{"formula": "EuGa", "sg": "#12", "xc": "DFT-r2SCAN", "Eu 5d partial density of states at the Fermi level per eV per Eu atom": 0.38, "Eu 4f partial density of states at the Fermi level per eV per Eu atom": 0.58, "Ga 4s partial density of states at the Fermi level per eV per Ga atom": 0.021, "Ga 4p partial density of states at the Fermi level per eV per Ga atom": 0.48}
{"formula": "Sr2Ag4In3", "sg": "Cmce", "xc": "DFT-r2SCAN", "Sr 4d partial density of states at the Fermi level per eV per Sr atom": 0.44, "Ag 4d partial density of states at the Fermi level per eV per Ag atom": 0.050, "In 5s partial density of states at the Fermi level per eV per In atom": 0.060, "In 5p partial density of states at the Fermi level per eV per In atom": 0.59}
{"formula": "Fe2Rh3Pd2", "sg": "#65", "xc": "DFT-r2SCAN", "Fe 3d partial density of states at the Fermi level per eV per Fe atom": 0.81, "Rh 4d partial density of states at the Fermi level per eV per Rh atom": 1.17, "Pd 4d partial density of states at the Fermi level per eV per Pd atom": 0.34}
{"formula": "NbV3Ru6", "sg": "#11", "xc": "DFT-r2SCAN", "Nb 4d partial density of states at the Fermi level per eV per Nb atom": 0.29, "V 3d partial density of states at the Fermi level per eV per V atom": 0.68, "Ru 4d partial density of states at the Fermi level per eV per Ru atom": 0.45}
{"formula": "In8Ga3Bi2", "sg": "#12", "xc": "DFT-r2SCAN", "In 5s partial density of states at the Fermi level per eV per In atom": 0.11, "In 5p partial density of states at the Fermi level per eV per In atom": 0.29, "Ga 4s partial density of states at the Fermi level per eV per Ga atom": 0.086, "Ga 4p partial density of states at the Fermi level per eV per Ga atom": 0.30, "Bi 6s partial density of states at the Fermi level per eV per Bi atom": 0.046, "Bi 6p partial density of states at the Fermi level per eV per Bi atom": 0.40}
{"formula": "HfZrTiNi3PdAs4", "sg": "#6", "xc": "DFT-r2SCAN", "Hf 5d partial density of states at the Fermi level per eV per Hf atom": 0.18, "Zr 4d partial density of states at the Fermi level per eV per Zr atom": 0.18, "Ti 3d partial density of states at the Fermi level per eV per Ti atom": 0.38, "Ni 3d partial density of states at the Fermi level per eV per Ni atom": 0.15, "Pd 4d partial density of states at the Fermi level per eV per Pd atom": 0.062, "As 4s partial density of states at the Fermi level per eV per As atom": 0.004}
{"formula": "V12CrSi3", "sg": "#47", "xc": "DFT-r2SCAN", "V 3d partial density of states at the Fermi level per eV per V atom": 1.10, "Cr 3d partial density of states at the Fermi level per eV per Cr atom": 0.44, "Si 3p partial density of states at the Fermi level per eV per Si atom": 0.12}
{"formula": "La2Rh3AgAs4", "sg": "#115", "xc": "DFT-r2SCAN", "La 5d partial density of states at the Fermi level per eV per La atom": 0.35, "La 4f partial density of states at the Fermi level per eV per La atom": 0.097, "Rh 4d partial density of states at the Fermi level per eV per Rh atom": 0.66, "Ag 4d partial density of states at the Fermi level per eV per Ag atom": 0.097, "As 4s partial density of states at the Fermi level per eV per As atom": 0.056, "As 4p partial density of states at the Fermi level per eV per As atom": 0.32}
{"formula": "LaYPt4", "sg": "#216", "xc": "DFT-r2SCAN", "La 5d partial density of states at the Fermi level per eV per La atom": 0.23, "La 4f partial density of states at the Fermi level per eV per La atom": 0.058, "Y 4d partial density of states at the Fermi level per eV per Y atom": 0.30, "Pt 5d partial density of states at the Fermi level per eV per Pt atom": 0.12}
{"formula": "Sc3AgGa", "sg": "#63", "xc": "DFT-r2SCAN", "Sc 3d partial density of states at the Fermi level per eV per Sc atom": 0.80, "Ag 4d partial density of states at the Fermi level per eV per Ag atom": 0.099, "Ga 4s partial density of states at the Fermi level per eV per Ga atom": 0.012, "Ga 4p partial density of states at the Fermi level per eV per Ga atom": 0.30}
{"formula": "NbPS", "sg": "#71", "xc": "DFT-r2SCAN", "Nb 4d partial density of states at the Fermi level per eV per Nb atom": 1.00, "P 3p partial density of states at the Fermi level per eV per P atom": 0.11, "S 3p partial density of states at the Fermi level per eV per S atom": 0.15}
{"formula": "W6Mo2Cr", "sg": "#69", "xc": "DFT-r2SCAN", "W 5d partial density of states at the Fermi level per eV per W atom": 0.36, "Mo 4d partial density of states at the Fermi level per eV per Mo atom": 0.37, "Cr 3d partial density of states at the Fermi level per eV per Cr atom": 0.73}